Computed values

With r2SCAN, we obtain for Fr2ZnF5 (No. 123) a unit cell volume (Z = 1) of 181.4 Å³.
With r2SCAN, we obtain for Hf2ZrTiO8 (No. 44) a cell volume (24 atoms) of 290.2 Å³ and a volume per atom of 12.09 Å³.
With r2SCAN, we obtain for PdIn (No. 191) a cell volume V (6 atoms) of 121.9 Å³ and a volume per atom of 20.31 Å³.
Calculations on CaTl2SiSe4 (No. 121) with r2SCAN yield a volume of the conventional unit cell of 452.9 Å³, a number of atoms in the cell of 16 and a volume per atom of 28.31 Å³.